Simulation summary

Formula & Space group & System & Functional & Remark & Result \\
\hline
FeB-type MnB & - & calculated at 600 K & DFT (r2SCAN) & metallic, and in good metals electrons carry most of the heat; by PBEsol, their part is 29 W/(m K) at 300 K; the lattice part leaves out scattering by electrons, so may be too high & lattice thermal conductivity (a) 25 W/(m K); lattice thermal conductivity (b) 36 W/(m K); lattice thermal conductivity (c) 30 W/(m K) \\
Mn3Fe2Sn(PO4)6 & P1 & - & r2SCAN+U shifted to the HSE06 gap & - & refractive index at 589 nm (at 62° from c) 2.02; refractive index at 589 nm (at 38° from c) 2.08; refractive index at 589 nm (at 26° from a) 2.16 \\